Simulation summary

| compound | space group | case | method | remark | full width at half maximum of the emission band at 300 K for electron capture at charge 0 [eV] |
|---|---|---|---|---|---|
| pseudowollastonite-type BaGeO3 | C2/c | K on Ba's site, site 4c at 0.25 0.25 0 | r2SCAN with HSE06 band edges | further charges may be stable | 0.70 |